compound; method; remark; result
Pnma SrHfO3(001)/F-43m InSb(110) interface; r2SCAN+rVV10 with HSE06 band edges; -; "VBO (film − the substrate) -3.47 eV; CBO (film − the substrate) 2.18 eV"
R-3 ZnSnF6(11-20)/R3c LiTaO3(11-20) interface; r2SCAN+rVV10 with HSE06 band edges; -; "VBO (film − the substrate) -2.45 eV; CBO (film − the substrate) -1.37 eV"
F-43m AlP(111)A/R-3m RbHoS2(0001) interface; r2SCAN+rVV10 with HSE06 band edges; 4f levels left out; "VBO (film − the substrate) -1.87 eV; CBO (film − the substrate) -2.76 eV"
P4_2/mnm GeO2(110)/F-43m SiC(110) interface; r2SCAN+rVV10 with HSE06 band edges; -; "VBO (film − the substrate) -1.95 eV; CBO (film − the substrate) -0.42 eV"
Fm-3m Rb2Se(110)/Pnma Bi2S3(100) interface; r2SCAN+rVV10 with HSE06 band edges; -; VBO (film − the substrate) 0.80 eV
P31c Si3N4(10-10)/P2/c GdTaO4(001) interface; r2SCAN+rVV10 with HSE06 band edges; 4f levels left out; "VBO (film − the substrate) 1.72 eV; CBO (film − the substrate) 2.27 eV"
Ia-3 Lu2O3(110)/Fm-3m HfO2(110) interface; r2SCAN+rVV10 with HSE06 band edges; -; "VBO (film − the substrate) -0.40 eV; CBO (film − the substrate) -0.11 eV"
F-43m AgI(110) on F-43m AlAs(110); r2SCAN+rVV10 with HSE06 band edges; -; "VBO (film − the substrate) -0.34 eV; CBO (film − the substrate) -0.05 eV"
F-43m CuCl(110) on F-43m GaP(110); r2SCAN+rVV10 with dielectric-dependent hybrid r2SCAN band edges; not checked against measurements; "VBO (film − the substrate) -0.55 eV; CBO (film − the substrate) 0.19 eV"
P2_1/c La2Si2O7(001)/Fm-3m Rb2Te(111) interface; r2SCAN+rVV10 with HSE06 band edges; -; "VBO (film − the substrate) -2.30 eV; CBO (film − the substrate) 2.12 eV"
Cc Cu2SiSe3(010)/C222_1 BaNb2O6(010) interface; r2SCAN+rVV10 with HSE06 band edges; -; "VBO (film − the substrate) 3.61 eV; CBO (film − the substrate) 0.686 eV"
Cmcm Gd3NbO7(100) on F-43m GaP(110); r2SCAN+rVV10 with HSE06 band edges; 4f levels left out; "VBO (film − the substrate) -2.51 eV; CBO (film − the substrate) -0.460 eV"
R-3m Sr3P2O8(0001)/Fd-3m Si(110) interface, coincidence cell 2; r2SCAN+rVV10 with HSE06 band edges; -; "VBO (film − the substrate) -0.857 eV; CBO (film − the substrate) 5.56 eV"
P6_3/mmc MoSe2(0001)/F-43m CdSe(110) interface, coincidence cell 2; r2SCAN+rVV10 with HSE06 band edges; -; "VBO (film − the substrate) 0.680 eV; CBO (film − the substrate) 0.691 eV"
I4_1/a BaWO4(001)/I-42d ZnCN2(100) interface; r2SCAN+rVV10 with HSE06 band edges; -; "VBO (film − the substrate) -1.49 eV; CBO (film − the substrate) -0.196 eV"
F-43m SiGe(110)/I-42d CuAlSe2(110) interface; HSE06 hybrid DFT; not checked against measurements; VBO (film − the substrate) 1.14 eV
I-42d AgInS2(103)/R-3m NaN3(01-12) interface; r2SCAN+rVV10 with HSE06 band edges; -; "VBO (film − the substrate) 1.17 eV; CBO (film − the substrate) -2.62 eV"
P63/mmc BaAgP(10-10) on Fm-3m BaS(100); r2SCAN+rVV10 with HSE06 band edges; -; "VBO (film − the substrate) 2.08 eV; CBO (film − the substrate) -0.248 eV"
P-4m2 InGaAs2(100) [zincblende (110)]/P2/c ScNbO4(110) interface, coincidence cell 2; r2SCAN+rVV10 with HSE06 band edges; -; "VBO (film − the substrate) 3.65 eV; CBO (film − the substrate) -0.930 eV"
Cmc2_1 Zn2PN3(100)/Cmc2_1 Mg2PN3(100) interface; r2SCAN+rVV10 with HSE06 band edges; -; "VBO (film − the substrate) 0.365 eV; CBO (film − the substrate) -0.572 eV"
Fm-3m NaF(100)/I-4 ZnIn2Te4(100) interface; r2SCAN+rVV10 with HSE06 band edges; -; "VBO (film − the substrate) -2.86 eV; CBO (film − the substrate) 4.53 eV"
F-43m ZnS(100)/Pca2_1 Bi2MoO6(100) interface; r2SCAN+rVV10 with HSE06 band edges; -; "VBO (film − the substrate) 1.04 eV; CBO (film − the substrate) 1.40 eV"
C2/m Al2O3(100) on Pna21 ZnCl2(010); r2SCAN+rVV10 with HSE06 band edges; -; "VBO (film − the substrate) -0.28 eV; CBO (film − the substrate) 0.79 eV"
Fm-3m NaCl(100)/Fm-3m LiH(100) interface; r2SCAN+rVV10 with HSE06 band edges; -; "VBO (film − the substrate) -2.44 eV; CBO (film − the substrate) 0.282 eV"